Calculated properties

Ti5V (space group Amm2) by DFT (r2SCAN) => unit cell volume (12 atoms) 204.4 Å³
MnFe(CO3)2 (space group P2/c) by DFT (r2SCAN) => unit cell volume (20 atoms) 199.0 Å³, volume per atom 9.950 Å³
Cd6SeSTe4 (space group Cm) by DFT-PBE => unit cell volume 799.3 Å³, number of atoms in the cell 24
GdCu2 (space group Imma) by DFT-PBE => unit cell volume 221.4 Å³, number of atoms in the cell 12